Simulation summary

When Li2NbAsO6 (#148) is calculated with optPBE-vdW, the hole effective mass mh* harmonically averaged over directions is 2.167 mₑ. We ran r2SCAN+D3(BJ) on MoCl6 (#162) (at 2 GPa) (remark: doubtful) and found that its hole effective mass mh* harmonically averaged over directions is 0.671 mₑ. We ran r²SCAN on Cs2SnF4I2 (#139) (remark: doubtful) and found that its hole effective mass mh* harmonically averaged over directions is 1.567 mₑ. When Na2CaHfTe4 (#10) is calculated with MN15-L, the hole effective mass mh* harmonically averaged over directions is 0.344 mₑ.